Computed values

| Crystal | Symmetry | Theory | Remark | Result |
|---|---|---|---|---|
| SnSi₃ | P3m1 | LDA | - | volume of the unit cell 91.13 Å³; number of formula units Z 1 |
| Si₅B₂O₁₃ | C2 | r2SCAN+rVV10 | - | volume of the unit cell (Z = 2) 550.4 Å³; volume per atom 13.76 Å³ |
| Ni₄PtMn₅ | P4/mmm | PBEsol | - | volume of the unit cell 123.4 Å³; number of formula units Z 1 |
| NbTiHf₂N | P4/mmm | r²SCAN | - | volume of the unit cell 82.55 Å³; number of atoms in the cell 5; volume per atom 16.51 Å³ |
| Re₃H | P3̄m1 | r²SCAN | - | volume of the unit cell 91.68 Å³; number of atoms in the cell 8 |
| wurtzite ZnO | - | r²SCAN | - | volume of the unit cell 47.24 Å³; number of atoms in the cell 4; volume per atom 11.81 Å³ |
| Dy₂SiTe | Fd3̄m | r²SCAN | - | volume of the unit cell (64 atoms) 1750 Å³; volume per atom 27.34 Å³ |
| Re₂TiLu₂Si₄ | P2₁/c | PBE | - | volume of the unit cell 290.9 Å³; number of formula units Z 2 |
| Hg₃AgLi₅Sb₄ | P4̄3m | r2SCAN+rVV10 | - | volume of the unit cell 286.8 Å³; number of formula units Z 1 |
| AgK₇O₄ | Imm2 | PBEsol | - | volume of the unit cell (24 atoms) 561.4 Å³; volume per atom 23.39 Å³ |
| Pt2Cu | Cmcm | r2SCAN+SOC | - | volume of the unit cell (Z = 4) 169.7 Å³; volume per atom 14.14 Å³ |
| MnMo₃Se₈ | R3̄m | r2SCAN+rVV10 | - | volume of the unit cell (hexagonal axes) 761.3 Å³; number of formula units Z 3 |
| Sn₅Fe₁₀Nb₃Ti₂ | Imm2 | r²SCAN | - | volume of the unit cell 618.0 Å³; number of formula units Z 2 |
| Al₂In₃N₂As₃ | R3m | r²SCAN | - | volume of the unit cell (hexagonal axes) 616.6 Å³; number of formula units Z 3 |
| Heusler SnCuNi₂ | - | r2SCAN+SOC | - | volume of the unit cell (Z = 4) 207.0 Å³ |
| PbBaRa | Pnma | r2SCAN+rVV10 | - | volume of the unit cell (Z = 4) 553.6 Å³ |
| NaBS₂ | R3̄c | r2SCAN+rVV10 | - | volume of the unit cell (hexagonal axes, 72 atoms) 1431 Å³ |
| AgSr₂O₂I | R3̄m | r²SCAN | - | volume of the unit cell (hexagonal axes, Z = 3) 449.2 Å³ |
| In₂Zn₃Ba₂ | C2/m | r²SCAN | - | volume of the unit cell 415.8 Å³; number of formula units Z 2 |
| ZrS₂ | P4₂/nmc | MACE-MPA-0 (machine-learned potential) | - | volume of the unit cell 126.3 Å³; number of formula units Z 2 |
| Ta₃Al₃N₈ | Pm | PBEsol | - | volume of the unit cell 184.8 Å³; number of atoms in the cell 14 |
| BaLaN | P4/nmm | SevenNet-0 (machine-learned potential) | doubtful: it relaxed to a cell whose proportions differ from the given one's by over 8% | volume of the unit cell 204.2 Å³; number of formula units Z 2 |
| Zn₇Ni₂Ca₃ | R3̄m | r²SCAN | - | volume of the unit cell (hexagonal axes) 628.2 Å³; number of formula units Z 3 |
| HgCs₂Cl₄ | Pnma | optB86b-vdW | - | volume of the unit cell (Z = 4) 970.5 Å³ |